First-principles data

CoNi6Ga in P4/mmm, double counting: fixed, bands: pbesol, kelvin: 600 by PBEsol+DMFT at 600 K with a fixed double counting → smaller of the magnetic-ion shares of the valence and conduction band edge states in DMFT, taken as 0 when no gap exists or a wide band sets it 0.00 %
tetragonal LiNb$_2$VRh$_4$Sb$_3$Te in P$\bar{4}$2m, double counting: fixed, bands: pbesol, kelvin: 600 by PBEsol+DMFT at 600 K with a fixed double counting → smaller of the magnetic-ion shares of the valence and conduction band edge states in DMFT, taken as 0 when no gap exists or a wide band sets it 0.00 %
rhombohedral NiRh$_4$Si$_2$ in R$\bar{3}$m, double counting: fixed, kelvin: 600 by r²SCAN+DMFT at 600 K with a fixed double counting → smaller of the magnetic-ion shares of the valence and conduction band edge states in DMFT, taken as 0 when no gap exists or a wide band sets it 0.00 %
Li3Fe4As4 in P4mm, double counting: fixed, kelvin: 600 by PBEsol+DMFT at 600 K with a fixed double counting → smaller of the magnetic-ion shares of the valence and conduction band edge states in DMFT, taken as 0 when no gap exists or a wide band sets it 0.00 %
tetragonal Nb$_5$Fe$_3$ in P4/mmm, double counting: fixed, bands: pbesol, kelvin: 600 by PBEsol+DMFT at 600 K with a fixed double counting → smaller of the magnetic-ion shares of the valence and conduction band edge states in DMFT, taken as 0 when no gap exists or a wide band sets it 0.00 %
L12-ordered Fe$_3$Au, double counting: fixed, bands: r2scan, kelvin: 600 by r²SCAN+DMFT at 600 K with a fixed double counting → smaller of the magnetic-ion shares of the valence and conduction band edge states in DMFT, taken as 0 when no gap exists or a wide band sets it 0.00 %, average long-lived magnetic moment of the Fe atoms from DMFT 2.08 μ_B
cubic W$_3$Mo$_4$Mn in Im$\bar{3}$m by PBEsol+DMFT at 600 K with a fixed double counting → smaller of the magnetic-ion shares of the valence and conduction band edge states in DMFT, taken as 0 when no gap exists or a wide band sets it 0.00 %
Ni9Rh4In3 in P-43m, double counting: fixed, bands: r2scan, kelvin: 600 by r²SCAN+DMFT at 600 K with a fixed double counting → smaller of the magnetic-ion shares of the valence and conduction band edge states in DMFT, taken as 0 when no gap exists or a wide band sets it 0.00 %
cubic Fe$_2$MoAl in Fm$\bar{3}$m by PBEsol+DMFT at 600 K with a fixed double counting → smaller of the magnetic-ion shares of the valence and conduction band edge states in DMFT, taken as 0 when no gap exists or a wide band sets it 0.00 %, average long-lived magnetic moment of the Fe atoms from DMFT 0.74 μ_B
rhombohedral NaTi(CN$_2$)$_2$ in R$\bar{3}$m, double counting: fixed, bands: r2scan, kelvin: 600 by r²SCAN+DMFT at 600 K with a fixed double counting → smaller of the magnetic-ion shares of the valence and conduction band edge states in DMFT, taken as 0 when no gap exists or a wide band sets it 0.00 %
orthorhombic MnPd$_4$B in Cmmm, double counting: fixed, bands: r2scan, kelvin: 600 by r²SCAN+DMFT at 600 K with a fixed double counting → smaller of the magnetic-ion shares of the valence and conduction band edge states in DMFT, taken as 0 when no gap exists or a wide band sets it 0.00 %, average long-lived magnetic moment of the Mn atoms from DMFT 4.25 μ_B
tetragonal Li$_4$Fe$_4$GeAs$_3$ in P4mm, double counting: fixed, bands: r2scan, kelvin: 600 by r²SCAN+DMFT at 600 K with a fixed double counting → smaller of the magnetic-ion shares of the valence and conduction band edge states in DMFT, taken as 0 when no gap exists or a wide band sets it 0.00 %
orthorhombic Mn2ZnB2 in #65, double counting: fixed, kelvin: 600 by r²SCAN+DMFT at 600 K with a fixed double counting → smaller of the magnetic-ion shares of the valence and conduction band edge states in DMFT, taken as 0 when no gap exists or a wide band sets it 0.00 %
Ti7CrGa8 in I4/mmm, double counting: fixed, bands: pbesol, kelvin: 600 by PBEsol+DMFT at 600 K with a fixed double counting → smaller of the magnetic-ion shares of the valence and conduction band edge states in DMFT, taken as 0 when no gap exists or a wide band sets it 0.00 %
cubic ordered Hf$_{0.5}$Ti$_{0.5}$Fe$_2$ in F$\bar{4}$3m, double counting: fixed, bands: r2scan, kelvin: 600 by r²SCAN+DMFT at 600 K with a fixed double counting → smaller of the magnetic-ion shares of the valence and conduction band edge states in DMFT, taken as 0 when no gap exists or a wide band sets it 0.00 %
monoclinic Ni$_{13}$Ga$_9$ in C2/m by PBEsol+DMFT at 600 K with a fixed double counting → smaller of the magnetic-ion shares of the valence and conduction band edge states in DMFT, taken as 0 when no gap exists or a wide band sets it 0.00 %